First-principles data

Compound	Space group	Theory	Density of states at the Fermi energy [per eV per atom]
CaPdAs2	Cmcm	r2SCAN	0.17
Laves phase Fe3GeU2	P6_3/mmc, #194	r2SCAN	1.07